Computed values

Crystal  Symmetry  Functional  Plasma energy [eV]  rms Fermi velocity ⟨v_F²⟩^(1/2) [×10⁵ m/s]  ρ0λ product [×10⁻¹⁶ Ω m²]  Minimum plasma frequency [eV]  Maximum plasma frequency [eV]  Figure of merit ρλ along the optimal transport axis [×10⁻¹⁶ Ω m²]
Co3Cu2Al8  Cmmm  r2SCAN  4.72  6.05  14.2  3.88  5.32  11.3
Sn2Ni2La3  Immm  r2SCAN  2.00  2.33  30.2  1.35  2.66  17.1